Task: estimate the r²SCAN+rVV10 result for 1L-GeS/rhenium(101̄0) (remark: the sheet didn't stay whole).
Answer: unrelaxed work of separation 3.401 J/m², spacing 1.662 Å, work function of the contact 4.881 eV and change of vacuum level on adding the sheet -0.806 eV